First-principles data

Crystal & Space group & Theory & E$_{inv}$ (r2SCAN, negative for inverted bands) [eV] \\
\hline
PbPtO2 & Pccm, no. 49 & r2SCAN with spin-orbit coupling & 0.83 \\